Crystal; Symmetry; Functional; Result
Sc3RhSi3; Pnma, No. 62; DFT-r2SCAN; "average Bader volume of Sc 11.4 Å3; average Bader volume of Rh 22.6 Å3; average Bader volume of Si 20.9 Å3"
HgCrMoF6; P-31c, No. 163; r2SCAN+U; "average Bader volume of Hg 49.3 Å3; average Bader volume of Cr 7.7 Å3; average Bader volume of Mo 13.7 Å3; average Bader volume of F 15.9 Å3"
Tl3CeSe3; P21/m, No. 11; r2SCAN+rVV10; "average Bader volume of Tl 35.9 Å3; average Bader volume of Ce 21.2 Å3; average Bader volume of Se 33.1 Å3"
BaSr2I6; C2/m, No. 12; r2SCAN+rVV10; "average Bader volume of Ba 29.5 Å3; average Bader volume of Sr 20.8 Å3; average Bader volume of I 57.1 Å3"
Y3Mg; P4/mmm; DFT-r2SCAN; "average Bader volume of Y 30.3 Å3; average Bader volume of Mg 31.6 Å3"
Ba2NiRhSn4; Amm2; DFT-r2SCAN; "average Bader volume of Ba 28.3 Å3; average Bader volume of Ni 17.7 Å3; average Bader volume of Rh 23.1 Å3; average Bader volume of Sn 28.5 Å3"
Zr2Ni2Si; C2/c, No. 15; DFT-r2SCAN; "average Bader volume of Zr 14.3 Å3; average Bader volume of Ni 15.6 Å3; average Bader volume of Si 17.0 Å3"
K2TlYF6; R3, No. 146; DFT-r2SCAN; "average Bader volume of K 20.5 Å3; average Bader volume of Tl 31.6 Å3; average Bader volume of Y 12.6 Å3; average Bader volume of F 18.7 Å3"
Y2CBi; R-3m, No. 166; DFT-r2SCAN; "average Bader volume of Y 15.8 Å3; average Bader volume of C 21.2 Å3; average Bader volume of Bi 38.4 Å3"
V2Cr4Ge3C3; C2/c, No. 15; DFT-r2SCAN; "average Bader volume of V 8.9 Å3; average Bader volume of Cr 9.2 Å3; average Bader volume of Ge 17.5 Å3; average Bader volume of C 10.3 Å3"
Sr2YPd3Sb4; P-4m2, No. 115; r2SCAN+rVV10; "average Bader volume of Sr 20.1 Å3; average Bader volume of Y 16.7 Å3; average Bader volume of Pd 24.2 Å3; average Bader volume of Sb 30.4 Å3"
Fe3Ni4Al; I4/mmm, No. 139; DFT-r2SCAN; "average Bader volume of Fe 11.2 Å3; average Bader volume of Ni 13.0 Å3; average Bader volume of Al 5.4 Å3"
W2MoMnB4; Pmm2, No. 25; DFT-r2SCAN; "average Bader volume of W 13.0 Å3; average Bader volume of Mo 12.2 Å3; average Bader volume of Mn 9.1 Å3; average Bader volume of B 8.0 Å3"
Ni8SiB2; C2/m, No. 12; DFT-r2SCAN; "average Bader volume of Ni 10.2 Å3; average Bader volume of Si 10.9 Å3; average Bader volume of B 7.1 Å3"
Nd4GeO8; Pnma, No. 62; DFT-r2SCAN; "average Bader volume of Nd 16.8 Å3; average Bader volume of Ge 8.2 Å3; average Bader volume of O 14.9 Å3"
wakefieldite (yttrium orthovanadate); -; DFT-r2SCAN; "average Bader volume of Y 12.0 Å3; average Bader volume of V 7.4 Å3; average Bader volume of O 15.1 Å3"
In3HfF9; Cc, No. 9; DFT-r2SCAN; "average Bader volume of In 20.9 Å3; average Bader volume of Hf 9.9 Å3; average Bader volume of F 16.7 Å3"
double perovskite cesium silver indium bromide; Fm-3m, No. 225; r2SCAN+rVV10; "average Bader volume of Cs 38.6 Å3; average Bader volume of Ag 18.9 Å3; average Bader volume of In 15.2 Å3; average Bader volume of Br 36.3 Å3"
TiNiCu; I4mm, No. 107; DFT-r2SCAN; "average Bader volume of Ti 9.6 Å3; average Bader volume of Ni 14.4 Å3; average Bader volume of Cu 13.9 Å3"
C6H4N3NaO3S; P21/c; r2SCAN+rVV10; "average Bader volume of Na 7.9 Å3; average Bader volume of C 11.6 Å3; average Bader volume of O 17.1 Å3; average Bader volume of N 15.3 Å3; average Bader volume of H 6.6 Å3; average Bader volume of S 5.1 Å3"
Zr3MnNi8; R3m; DFT-r2SCAN; "average Bader volume of Zr 13.5 Å3; average Bader volume of Mn 12.9 Å3; average Bader volume of Ni 13.3 Å3"
Y2OBr3; C2/m, No. 12; r2SCAN+rVV10; "average Bader volume of Y 15.1 Å3; average Bader volume of O 14.1 Å3; average Bader volume of Br 34.7 Å3"
iron trialuminide; P42/mnm, No. 136; DFT-r2SCAN; "average Bader volume of Fe 33.7 Å3; average Bader volume of Al 9.1 Å3"
Tl3YPu2Se6; C2/m, No. 12; r2SCAN+rVV10; "average Bader volume of Tl 31.0 Å3; average Bader volume of Y 15.4 Å3; average Bader volume of Pu 21.6 Å3; average Bader volume of Se 33.6 Å3"